CsAgSnF6 (P312) by r2SCAN => conduction-band density-of-states effective mass 0.67 m_0, conduction band effective density of states Nc at room temperature 1.4e+19 cm^-3, energy of the next conduction band above the lowest one 3.36 eV, hole density-of-states effective mass 43 m_0, NV (300 K) 7e+21 cm^-3, splitting of the top two valence bands 0.00 eV
KCa3SbO6 (R-3c) by r2SCAN => conduction-band density-of-states effective mass 0.43 m_0, conduction band effective density of states Nc at room temperature 7e+18 cm^-3, energy of the next conduction band above the lowest one 1.36 eV, mh* 4.1 m_0, hole density-of-states effective mass 6.6 m_0, NV (300 K) 4.2e+20 cm^-3
NaLiRuCl6 (P-31c) by r2SCAN => conduction-band density-of-states effective mass 11 m_0, conduction band effective density of states Nc at room temperature 9.4e+20 cm^-3, energy separation to the next conduction band of the same spin 0.00 eV, mh* 12 m_0, hole density-of-states effective mass 7.0 m_0, NV (300 K) 4.6e+20 cm^-3
SrReH9 (P6_3/mmc) by r2SCAN => conduction-band density-of-states effective mass 1.4 m_0, conduction band effective density of states Nc at room temperature 4.3e+19 cm^-3, energy of the next conduction band above the lowest one 0.70 eV, mh* 1.0 m_0, hole density-of-states effective mass 1.6 m_0, NV (300 K) 4.9e+19 cm^-3
Na8Sb2S (C2/m) by r2SCAN+rVV10 => conduction-band density-of-states effective mass 0.15 m_0, conduction band effective density of states Nc at room temperature 1.5e+18 cm^-3, energy of the next conduction band above the lowest one 1.31 eV, mh* 0.75 m_0, hole density-of-states effective mass 1.5 m_0, NV (300 K) 4.7e+19 cm^-3
Ba3SrPu2O9 (C2/m) by r2SCAN => conduction-band density-of-states effective mass 10 m_0, conduction band effective density of states Nc at room temperature 8.5e+20 cm^-3, energy separation to the next conduction band of the same spin 0.01 eV, energy offset to the CBM of the other spin channel 0.38 eV, mh* 3.7 m_0, hole density-of-states effective mass 3.7 m_0
La2CuAsS5 (Cmc2_1) by r2SCAN => conduction-band density-of-states effective mass 0.83 m_0, conduction band effective density of states Nc at room temperature 1.9e+19 cm^-3, energy of the next conduction band above the lowest one 0.15 eV, mh* 0.79 m_0, hole density-of-states effective mass 1.2 m_0, NV (300 K) 3.2e+19 cm^-3
Cs2LiPuBr6 (P-3m1) by r2SCAN+rVV10 => conduction-band density-of-states effective mass 20 m_0, conduction band effective density of states Nc at room temperature 2.3e+21 cm^-3, energy separation to the next conduction band of the same spin 0.00 eV, hole density-of-states effective mass 23 m_0, NV (300 K) 2.7e+21 cm^-3, spacing between the uppermost valence band and the next one of like spin 0.15 eV